Crystal & Space group & Method & Reflectance (450 nm) [%] & Reflectance (550 nm) [%] & Reflectance (633 nm) [%] & Reflectance (650 nm) [%] \\
\hline
YBi$_{2}$O$_{4}$Te & P4/mmm & DFT-r2SCAN & 20 & 13 & 13 & 13 \\
SrAg2GaSn & Imm2 & DFT-r2SCAN & 60 & 57 & 54 & 54 \\